Calculations on α-Co2P2O7 (at 300 K) with r2SCAN+U yield a third-order force as a percentage of the second-order force for classical thermal displacements of 13, a percentage share of four-phonon interactions in the scattering of heat-conducting phonons of 9 and a percentage of lattice thermal conductivity from wave-like tunnelling of 17.
With DFT-r2SCAN, we obtain for trigonal Sc2SeO6 (P321, No. 150) (at 600 K) a third-order force as a percentage of the second-order force for classical thermal displacements of 17, a percentage share of four-phonon interactions in the scattering of heat-conducting phonons of 7 and a percentage of lattice thermal conductivity from wave-like tunnelling of 28.
With DFT-r2SCAN, we obtain for orthorhombic MgB4O7 (Cmcm, No. 63) (at 300 K) a third-order force as a percentage of the second-order force for classical thermal displacements of 10, a percentage share of four-phonon interactions in the scattering of heat-conducting phonons of 2 and a percentage of lattice thermal conductivity from wave-like tunnelling of 2.
With DFT-r2SCAN, we obtain for olivine-type NaErGeO4 (at 600 K) a third-order force as a percentage of the second-order force for classical thermal displacements of 22, a percentage share of four-phonon interactions in the scattering of heat-conducting phonons of 10 and a percentage of lattice thermal conductivity from wave-like tunnelling of 17.
Calculations on tetragonal Zr2RuPtSb2 (I-42d, No. 122) (at 300 K) with DFT-r2SCAN yield a third-order force as a percentage of the second-order force for classical thermal displacements of 13, a percentage share of four-phonon interactions in the scattering of heat-conducting phonons of 4 and a percentage of lattice thermal conductivity from wave-like tunnelling of 2.
Calculations on SrVMoO6 (P1) (at 300 K) with r2SCAN+U yield a third-order force as a percentage of the second-order force for classical thermal displacements of 16, a percentage share of four-phonon interactions in the scattering of heat-conducting phonons of 7 and a percentage of lattice thermal conductivity from wave-like tunnelling of 11.
With DFT-r2SCAN, we obtain for rhombohedral Ba3LaIrO6 (R-3c, No. 167) (at 300 K) a third-order force as a percentage of the second-order force for classical thermal displacements of 17, a percentage share of four-phonon interactions in the scattering of heat-conducting phonons of 4 and a percentage of lattice thermal conductivity from wave-like tunnelling of 9.
With DFT-r2SCAN, we obtain for monoclinic BaBi2Ga2O7 (C2, No. 5) (at 600 K) a third-order force as a percentage of the second-order force for classical thermal displacements of 25, a percentage share of four-phonon interactions in the scattering of heat-conducting phonons of 27 and a percentage of lattice thermal conductivity from wave-like tunnelling of 37.
Calculations on rhombohedral In6IrO12 (R-3, No. 148) (at 600 K) with DFT-r2SCAN yield a third-order force as a percentage of the second-order force for classical thermal displacements of 21, a percentage share of four-phonon interactions in the scattering of heat-conducting phonons of 27 and a percentage of lattice thermal conductivity from wave-like tunnelling of 35.
Calculations on orthorhombic Ti5Ge4 (Pnma, No. 62) (at 300 K) with DFT-r2SCAN yield a third-order force as a percentage of the second-order force for classical thermal displacements of 14, a percentage share of four-phonon interactions in the scattering of heat-conducting phonons of 4 and a percentage of lattice thermal conductivity from wave-like tunnelling of 6.
With r2SCAN+rVV10, we obtain for trigonal Lu2CAt2 (P-3m1, No. 164) (at 600 K) a third-order force as a percentage of the second-order force for classical thermal displacements of 23, a percentage share of four-phonon interactions in the scattering of heat-conducting phonons of 10 and a percentage of lattice thermal conductivity from wave-like tunnelling of 7.
With r2SCAN+rVV10, we obtain for trigonal Y2SiCl2 (P-3m1, No. 164) (at 300 K) a third-order force as a percentage of the second-order force for classical thermal displacements of 20, a percentage share of four-phonon interactions in the scattering of heat-conducting phonons of 7 and a percentage of lattice thermal conductivity from wave-like tunnelling of 1.
Calculations on CaMnO3 (R-3) (at 600 K) with r2SCAN+U yield a third-order force as a percentage of the second-order force for classical thermal displacements of 19, a percentage share of four-phonon interactions in the scattering of heat-conducting phonons of 7 and a percentage of lattice thermal conductivity from wave-like tunnelling of 14.
Calculations on Ba5Ir2O9 (P321) (at 300 K) with DFT-r2SCAN yield a third-order force as a percentage of the second-order force for classical thermal displacements of 17, a percentage share of four-phonon interactions in the scattering of heat-conducting phonons of 5 and a percentage of lattice thermal conductivity from wave-like tunnelling of 21.
With DFT-r2SCAN, we obtain for trigonal CaAl2Ge2O8 (P-3, No. 147) (at 600 K) a third-order force as a percentage of the second-order force for classical thermal displacements of 21, a percentage share of four-phonon interactions in the scattering of heat-conducting phonons of 24 and a percentage of lattice thermal conductivity from wave-like tunnelling of 16.
Calculations on YBiO4 (C2/c) (at 300 K) with DFT-r2SCAN yield a third-order force as a percentage of the second-order force for classical thermal displacements of 15, a percentage share of four-phonon interactions in the scattering of heat-conducting phonons of 6 and a percentage of lattice thermal conductivity from wave-like tunnelling of 9.